Simulation summary

Q: What does r2SCAN+U give for TlCoCl$_4$ (P1, No. 1)?
A: The D$_{calc}$ is 3.96 g/cm3, the energy relative to competing phases is 150 meV per atom and the total DOS at the Fermi energy is 0.38 per eV per atom.